{"formula": "barium magnesium copper phosphide Ba₃Mg₂Cu₂P₄", "sg": "P-3m1, trigonal", "xc": "HSE06 + spin-orbit coupling", "σ_aa/τ at zero doping and T = 600 K [×10¹⁸ per Ω m s]": 0.013, "σ_aa/τ at zero doping and T = 900 K [×10¹⁸ per Ω m s]": 0.22}
{"formula": "Ge2SeS", "sg": "R3m", "xc": "HSE06 + spin-orbit coupling", "intrinsic σ/τ at 300 K [×10¹⁸ per Ω m s]": 1.2e-05, "intrinsic σ/τ at 600 K [×10¹⁸ per Ω m s]": 0.018, "intrinsic σ/τ at 900 K [×10¹⁸ per Ω m s]": 0.25}
{"formula": "rhombohedral aluminum carbide", "xc": "r2SCAN + spin-orbit coupling", "σ_aa/τ at zero doping and T = 900 K [×10¹⁸ per Ω m s]": 0.00076, "undoped electrical conductivity over relaxation time along the c axis at 900 K [×10¹⁸ per Ω m s]": 7.6e-05}
{"formula": "potassium molybdenum sulfide KMo₃S₃", "sg": "P6₃/m, hexagonal", "xc": "r2SCAN + spin-orbit coupling", "remark": "The undoped crystal's own electrons and holes change the coefficient by 10 μV/K or more up to 10²⁰ per cm³ at 300 K, up to 10²⁰ at 600 K and up to 10²⁰ at 900 K, and the second set's often at heavier doping and lower temperature too. Those values, of which some even have their sign reversed, hang on the overlap, and on giving electrons and holes the same relaxation time. r2SCAN can close a real gap. HSE06 gives these bands no gap", "σ_aa/τ at zero doping and T = 300 K [×10¹⁸ per Ω m s]": 0.031, "σ_aa/τ at zero doping and T = 600 K [×10¹⁸ per Ω m s]": 0.037, "σ_aa/τ at zero doping and T = 900 K [×10¹⁸ per Ω m s]": 0.054, "undoped electrical conductivity over relaxation time along the c axis at 300 K [×10¹⁸ per Ω m s]": 190, "undoped electrical conductivity over relaxation time along the c axis at 600 K [×10¹⁸ per Ω m s]": 230, "undoped electrical conductivity over relaxation time along the c axis at 900 K [×10¹⁸ per Ω m s]": 230}
{"formula": "Li₃TbBi₂ intermetallic", "sg": "P-3m1, trigonal", "xc": "r2SCAN + spin-orbit coupling", "remark": "The undoped crystal's own electrons and holes change the coefficient by 10 μV/K or more up to 10²⁰ per cm³ at 300 K, up to 10²⁰ at 600 K and up to 10²⁰ at 900 K, and the second set's often at heavier doping and lower temperature too. Those values, of which some even have their sign reversed, hang on the overlap, and on giving electrons and holes the same relaxation time. r2SCAN can close a real gap. In the DFT code and without spin-orbit coupling, HSE06 gives these bands a gap of 0.02 eV", "intrinsic σ/τ at 300 K [×10¹⁸ per Ω m s]": 30, "intrinsic σ/τ at 600 K [×10¹⁸ per Ω m s]": 33, "intrinsic σ/τ at 900 K [×10¹⁸ per Ω m s]": 38}
{"formula": "yttrium copper scandium telluride YCu₂ScTe₄", "sg": "P2/m, monoclinic", "xc": "r2SCAN + spin-orbit coupling", "remark": "The undoped crystal's own electrons and holes change the coefficient by 10 μV/K or more up to 10¹⁸ per cm³ at 300 K, up to 10¹⁹ at 600 K and up to 10²⁰ at 900 K, and the second set's often at heavier doping and lower temperature too. Those values hang on the gap, and on giving electrons and holes the same relaxation time. r2SCAN usually makes a gap too narrow. HSE06 gives these bands a gap of 0.49 eV", "undoped σ/τ along the least conducting axis at 300 K [×10¹⁸ per Ω m s]": 0.044, "undoped σ/τ along the least conducting axis at 600 K [×10¹⁸ per Ω m s]": 0.47, "undoped σ/τ along the least conducting axis at 900 K [×10¹⁸ per Ω m s]": 1.6}
{"formula": "MgHfPd₂Bi₂ intermetallic", "sg": "I-42d, tetragonal", "xc": "r2SCAN + spin-orbit coupling", "remark": "The undoped crystal's own electrons and holes change the coefficient by 10 μV/K or more up to 10¹⁹ per cm³ at 300 K, up to 10²⁰ at 600 K and up to 10²⁰ at 900 K, and the second set's often at heavier doping and lower temperature too. Those values hang on the overlap, and on giving electrons and holes the same relaxation time. HSE06 gives these bands no gap", "σ_aa/τ at zero doping and T = 300 K [×10¹⁸ per Ω m s]": 2.4, "σ_aa/τ at zero doping and T = 600 K [×10¹⁸ per Ω m s]": 4.7, "σ_aa/τ at zero doping and T = 900 K [×10¹⁸ per Ω m s]": 8.1, "undoped electrical conductivity over relaxation time along the c axis at 300 K [×10¹⁸ per Ω m s]": 1.2, "undoped electrical conductivity over relaxation time along the c axis at 600 K [×10¹⁸ per Ω m s]": 3.8, "undoped electrical conductivity over relaxation time along the c axis at 900 K [×10¹⁸ per Ω m s]": 7.3}
{"formula": "Cu2ZnSnS4", "sg": "P-42c", "xc": "r2SCAN + spin-orbit coupling", "remark": "The undoped crystal's own electrons and holes change the coefficient by 10 μV/K or more up to 10¹⁸ per cm³ at 600 K and up to 10¹⁹ at 900 K, and the second set's often at heavier doping and lower temperature too. Those values, of which some even have their sign reversed, hang on the gap, and on giving electrons and holes the same relaxation time. r2SCAN usually makes a gap too narrow. HSE06 gives these bands a gap of 1.28 eV", "σ_aa/τ at zero doping and T = 300 K [×10¹⁸ per Ω m s]": 0.00022, "σ_aa/τ at zero doping and T = 600 K [×10¹⁸ per Ω m s]": 0.057, "σ_aa/τ at zero doping and T = 900 K [×10¹⁸ per Ω m s]": 0.45, "undoped electrical conductivity over relaxation time along the c axis at 300 K [×10¹⁸ per Ω m s]": 0.00024, "undoped electrical conductivity over relaxation time along the c axis at 600 K [×10¹⁸ per Ω m s]": 0.057, "undoped electrical conductivity over relaxation time along the c axis at 900 K [×10¹⁸ per Ω m s]": 0.43}
{"formula": "Cu3VO4", "sg": "I-42m", "xc": "r2SCAN + spin-orbit coupling", "remark": "The undoped crystal's own electrons and holes change the coefficient by 10 μV/K or more up to 10²⁰ per cm³ at 600 K and up to 10²⁰ at 900 K, and the second set's often at heavier doping and lower temperature too. Those values, of which some even have their sign reversed, hang on the gap, and on giving electrons and holes the same relaxation time. r2SCAN usually makes a gap too narrow. HSE06 gives these bands a gap of 1.79 eV", "intrinsic σ/τ at 300 K [×10¹⁸ per Ω m s]": 0.0011, "intrinsic σ/τ at 600 K [×10¹⁸ per Ω m s]": 0.19, "intrinsic σ/τ at 900 K [×10¹⁸ per Ω m s]": 1.3}
{"formula": "barium silver telluride Ba₃Ag₂Te₄", "sg": "C2/m, monoclinic", "xc": "r2SCAN + spin-orbit coupling", "intrinsic σ/τ at 900 K [×10¹⁸ per Ω m s]": 0.00058}
{"formula": "ordered Sb₂Se₀.₇₅S₂.₂₅", "sg": "P-1, triclinic", "xc": "HSE", "undoped electrical conductivity over relaxation time along the best-conducting direction at 900 K [×10¹⁸ per Ω m s]": 0.00091, "undoped conductivity-to-relaxation-time ratio in the second most conductive principal direction at 900 K [×10¹⁸ per Ω m s]": 0.00024, "undoped σ/τ along the least conducting axis at 900 K [×10¹⁸ per Ω m s]": 5e-05}
{"formula": "chalcopyrite MgSnSb₂", "xc": "HSE06 + spin-orbit coupling", "σ_aa/τ at zero doping and T = 600 K [×10¹⁸ per Ω m s]": 0.00061, "σ_aa/τ at zero doping and T = 900 K [×10¹⁸ per Ω m s]": 0.022, "undoped electrical conductivity over relaxation time along the c axis at 600 K [×10¹⁸ per Ω m s]": 0.00060, "undoped electrical conductivity over relaxation time along the c axis at 900 K [×10¹⁸ per Ω m s]": 0.021}